Simulation summary

We ran r2SCAN with HSE06 band edges on Sc/InP(001) (remark: this method failed a lab check: a barrier's change between two contacts on one III–V crystal; this method failed a lab check: a barrier's change between two nitrides or other such compounds on Si or Ge) and found that its n-type barrier height is 0.08 eV and its p-type barrier height is 1.25 eV.
When V2CrIr9 (P4/mmm) is calculated with DFT (PBEsol), the density of electronic states g(E) within roughly 0.4 eV on either side of the Fermi level is 0.732 states/eV per atom, the spin polarization near the Fermi level is 23.02 %, the G_Hill is 237.7 GPa, the aggregate Young's modulus Y (VRH) is 581.8 GPa, the elastic constant C11 is 588.1 GPa and the elastic constant C12 is 232.6 GPa.
We ran r2SCAN+rVV10 on CuPuGeTe3 (P21/m) and found that its 3d-projected electron count per Cu site in the occupied bands is 9.8, its normalized first moment of the occupied Cu 3d projected density of states about the VBM is -2.62 eV, its 6d-projected electron count per Pu site in the occupied bands is 2.2, its 5f-projected electron count per Pu site in the occupied bands is 5.4, its normalized first moment of the occupied Pu 5f projected density of states about the VBM is -1.12 eV and its 4s-projected electron count per Ge site in the occupied bands is 1.9.
We ran r2SCAN with HSE06 band edges on a N substitutional on O (NO) in ordered Sr0.75Ca0.25O (Cmmm) (4h site at (0.26, 0, 0.5)) and found that its transition level ε(1+/0) measured from the VBM is 1.04 eV, its transition level ε(1+/0) measured down from the CBM is 3.77 eV, its transition level ε(0/1-) measured from the VBM is 2.47 eV and its transition level ε(0/1-) measured down from the CBM is 2.34 eV.
We ran DFT (LDA) on Ba2AuO2Cl (R-3m) and found that its electron effective mass m* is 0.69 m_0.
We ran MS1 on B20 PdAl (-1% (001) biaxial strain) and found that its mean atomic volume is 14 Å^3/atom.
When holes in CuGa2AsSe2 (I-4m2) is calculated with r2SCAN with spin–orbit coupling (remark: The undoped crystal's own electrons and holes change the coefficient by 10 μV/K or more up to 10¹⁸ per cm³ at 300 K, up to 10¹⁹ at 600 K and up to 10²⁰ at 900 K, and the second set's often at heavier doping and lower temperature too. Those values, of which some even have their sign reversed, hang on the gap, and on giving electrons and holes the same relaxation time. r2SCAN usually makes a gap too narrow. HSE06 gives these bands a gap of 0.82 eV), the maximum S²σ/τ at 300 K for abs(S) ≥ 100 μV/K is 11 ×10¹⁰ W/(m K² s).
When Ni4Ga3Si (R3) is calculated with DFT (r2SCAN), the shortest Ni–Si distance is 2.26 Å and the shortest Ni–Ga distance is 2.40 Å.
We ran DFT (r2SCAN) on Cu2InSeS2 (Cc) and found that its mean atomic volume is 21 Å^3/atom.
We ran r2SCAN+U on Ca3Cr2Si3O12 (Ia-3d) and found that its conduction-band density-of-states effective mass is 29 m_0, its conduction band effective density of states Nc at 300 K is 3.9e+21 cm^-3, its E(next same-spin CB) − E(lowest CB) is 0.00 eV, its hole mass is 8.2 m_0, its valence-band density-of-states effective mass is 10 m_0 and its effective density of states for holes at T = 300 K is 8e+20 cm^-3.
We ran DFT (r2SCAN) on LaY2Pd9 (P4/mmm) and found that its plasma energy ħω_p is 4.09 eV, its root-mean-square Fermi velocity is 6.66 ×10⁵ m/s, its product of resistivity and mean free path is 20.3 ×10⁻¹⁶ Ω m², its minimum unscreened plasma frequency is 3.55 eV, its largest intraband plasma frequency is 4.33 eV and its resistivity–mean free path product along the best axis is 18.0 ×10⁻¹⁶ Ω m².
We ran DFT (PBEsol) on Y2FeCoGe4 (C2) (Amm2 atomic arrangement) and found that its density of electronic states g(E) within roughly 0.4 eV on either side of the Fermi level is 0.740 states/eV per atom.
When the (100) surface plane of SrPd4Si2 (P42/mnm) is calculated with DFT (r2SCAN), the surface energy per unit area is 1.1 J m-2.
We ran DFT (r2SCAN) on cooperite (PtS) (temperature: 600) and found that its lattice thermal conductivity along [001] at 600 K obtained by solving the BTE with r2SCAN force constants is 32.65 W/(m K).
We ran DFT (r2SCAN) on AuGeSe (Pca21) and found that its interband imaginary permittivity ε″ at 0.5 eV is 45, its interband imaginary permittivity ε″ at 0.75 eV is 24, its interband imaginary permittivity ε″ at 1 eV is 17, its interband imaginary permittivity ε″ at 1.25 eV is 13, its interband imaginary permittivity ε″ at 1.5 eV is 23 and its interband imaginary permittivity ε″ at 2 eV is 23.
We ran HSE06 with spin–orbit coupling on In0.125Ga0.875As0.6875Sb0.3125/AlAs0.75Sb0.25 on GaAs(001) and found that its band offset CBM(AlAs0.75Sb0.25) − CBM(In0.125Ga0.875As0.6875Sb0.3125) is 0.044 eV, its band offset VBM(In0.125Ga0.875As0.6875Sb0.3125) − VBM(AlAs0.75Sb0.25) is 0.617 eV, its computed band gap of In0.125Ga0.875As0.6875Sb0.3125 is 0.745 eV and its computed band gap of AlAs0.75Sb0.25 is 1.406 eV.